Calculated properties

Within r²SCAN+U, V(SO4)2 [P1] is found to have a volume of 13 Å³ per atom.
Zn5S3SeTe [R3m] was studied in HSE12s, where its volume equals 22 Å³ per atom.
Ho2Cu2O2SeS [P4mm] was studied in r2SCAN meta-GGA, where its volume equals 16 Å³ per atom.
ScGaAl [P63/mmc] was studied in r2SCAN meta-GGA, where its volume equals 18 Å³ per atom.